Compound, Method, Result
Co2AlSi2(0001) [P-3m1] grown on Co2FeAl(111) [Fm-3m], r2SCAN+rVV10, work of separation 6.27 J/m²; shortest distance across 2.33 Å; contact potential 1.15 eV
fluorite-structured CoSi2(110)–NiAl(110) interface, r2SCAN+rVV10, work of separation 3.12 J/m²; work of adhesion (at most twice the metal's surface energy) 3.12 J/m²; spacing 1.99 Å